| Formula | Symmetry | Theory | Remark | Result |
|---|---|---|---|---|
| Hf₅Pt₄Au | P4/mmm | HSE12s | - | unit cell volume 185.8 Å³; number of formula units Z 1; volume per atom 18.58 Å³ |
| BeZnSnPbAs₄ | I4̄ | vdW-DF2 | - | volume of the unit cell (Z = 2) 438.0 Å³ |
| BiGaO₃ | Pm | DFT (r2SCAN) | - | unit-cell volume 65.15 Å³; number of formula units Z 1; volume per atom 13.03 Å³ |
| aluminum antimonide | - | SevenNet-0 (machine-learned potential) | - | cell volume V (Z = 4) 241.9 Å³ |
| CuCrZrS₄ | P4₁22 | DFT (r2SCAN) | - | cell volume V 526.4 Å³; number of atoms in the cell 28 |
| TiV₂O₄ | Cmmm | r²SCAN+U | - | unit cell volume 154.8 Å³; number of formula units Z 2 |
| MgMoRh₂ | P4/mmm | DFT (r2SCAN) | - | conventional cell volume (Z = 1) 58.76 Å³ |
| cobalt monoboride | Cmcm | revTPSS | - | unit cell volume (8 atoms) 60.71 Å³; volume per atom 7.589 Å³ |
| HfNb₄C₂N₃ | R3m | PET-OMat-S (machine-learned potential) | - | unit-cell volume (hexagonal axes, Z = 3) 342.3 Å³ |
| magnesium scandium selenide | R3̄m | r²SCAN+rVV10 | - | cell volume (hexagonal axes, Z = 3) 574.6 Å³ |
| cubic perovskite AgMgF₃ | Pm3̄m | DFT (PBE) | - | unit cell volume 63.35 Å³; number of atoms in the cell 5 |
| KAlTe₂ | I4/mcm | DFT (PBEsol) | - | conventional cell volume (Z = 4) 499.3 Å³ |
| Nb2MoAu2 | I4/mmm | optB86b-vdW | - | unit cell volume 170.5 Å³; number of atoms in the cell 10 |
| BiZn2FeO5 | P63/mmc | r²SCAN+U | - | unit-cell volume 233.6 Å³; number of formula units Z 2 |
| MnGaCr₂Te₆ | R3 | r²SCAN+rVV10 | - | unit cell volume (hexagonal axes) 780.9 Å³; number of atoms in the cell 30 |
| In₂GaAsSb₂ | P4̄m2 | SOGGA11 | - | unit-cell volume (12 atoms) 373.7 Å³; volume per atom 31.14 Å³ |
| SbRhF6 | R-3 | hybrid DFT (HSE06) | doubtful: it relaxed to a cell whose proportions differ from the given one's by over 8% | unit-cell volume (hexagonal axes, Z = 3) 394.7 Å³ |
| ordered TiGe₀.₂₅Si₀.₇₅ | R3 | DFT (PBE) | - | cell volume V (hexagonal axes, 24 atoms) 374.1 Å³; volume per atom 15.59 Å³ |
| Be₂GeSiP₄ | I4̄ | DFT (r2SCAN) | - | unit cell volume 273.6 Å³; number of formula units Z 2 |
| W₂P₃N | Cm | DFT (r2SCAN) | - | cell volume V 174.6 Å³; number of formula units Z 2; volume per atom 14.55 Å³ |
| selenium | Pbam | revPBE+D3(BJ) | - | unit cell volume 86.00 Å³; number of atoms in the cell 4 |
| Al₂TaNbS₈ | Immm | hybrid DFT (HSE06) | - | cell volume 478.9 Å³; number of atoms in the cell 24 |
| Lu₅Sn₃ | P6₃/mcm | r²SCAN+rVV10 | - | cell volume 412.5 Å³; number of atoms in the cell 16; volume per atom 25.78 Å³ |
| Sc2BiSe | P63/mmc | vdW-DF-cx | - | volume of the conventional unit cell 183.2 Å³; number of formula units Z 2 |